DFT results

DFT-HSE06 predicts that a-Si–Y–O (30.5 at.% Si, 3.4 at.% Y and 66.1 at.% O) (remark: a learned potential made the glass) has a calculated gap with tail states of 6.249 eV. DFT-HSE06 gives a-Mg–Si–O–N (25.4 at.% Mg, 20 at.% Si, 33.3 at.% O and 21.3 at.% N) (remark: a learned potential made the glass) a calculated gap with tail states of 3.995 eV. DFT-HSE06 gives a-Al–Ta–Si–O (25.5 at.% Al, 6.9 at.% Ta, 4 at.% Si and 63.6 at.% O) (remark: a learned potential made the glass) a calculated gap with tail states of 5.136 eV. DFT-r2SCAN predicts that a-Si–Ta–O (29.1 at.% Si, 3.6 at.% Ta and 67.3 at.% O) (remark: a learned potential made the glass) has a calculated gap with tail states of 4.741 eV.